First-principles data

When a-SnGeSe (atomic ratio Sn:Ge:Se = 5:19:76) is calculated with r2SCAN+rVV10 (remark: a learned potential made the glass), the lattice vibrational entropy at 300 K is 4.98 k_B per atom and the zero-point energy per atom is 27.2 meV/atom.